orthorhombic diantimony trisulfide by r2SCAN+rVV10 => rms displacement u_rms of Sb along [100] at T = 298 K 0.121 Å, rms displacement u_rms of Sb along [010] at T = 298 K 0.115 Å, u_rms of Sb along c at 298 K 0.138 Å, rms displacement u_rms of S along [100] at T = 298 K 0.121 Å, rms displacement u_rms of S along [010] at T = 298 K 0.108 Å, u_rms of S along c at 298 K 0.117 Å
FeZr3F15 (space group R-3c) by r2SCAN+U => u_rms of Fe along c at 298 K 0.074 Å, Fe RMS displacement ⊥ c at 298 K 0.065 Å, u_rms of Zr along c at 298 K 0.055 Å, Zr RMS displacement ⊥ c at 298 K 0.063 Å, u_rms of F along c at 298 K 0.101 Å, F RMS displacement ⊥ c at 298 K 0.104 Å